r2SCAN+rVV10 gives Ti₃S₄ (#164) a unit cell volume (7 atoms) of 118.9 Å³.
DFT-r2SCAN gives Mg₆Hg₃SeS₅Te₃ (#157) a volume of the conventional unit cell of 489.0 Å³, a number of formula units Z of 1 and a volume per atom of 27.17 Å³.
r2SCAN+rVV10 predicts that Ag2CdSiSe4 (I-42m) has a unit cell volume of 404.6 Å³ and a number of atoms in the cell of 16.
DFT-PBEsol predicts that TiCaTeO₆ (#149) has a unit cell volume (9 atoms) of 115.1 Å³.
DFT-HSE06 predicts that CsRbK4Br6 (C2/m) has a volume of the unit cell of 958.2 Å³ and a number of atoms in the cell of 24.
DFT-PBEsol gives AgAu₃Sc₂ (#99) a unit cell volume (Z = 1) of 107.2 Å³.
r2SCAN+rVV10 predicts that CuC (#166) has a cell volume (hexagonal axes, Z = 48) of 970.6 Å³.
r2SCAN+rVV10 predicts that YSmCs₂S₄ (#10) has a unit cell volume (Z = 1) of 234.4 Å³.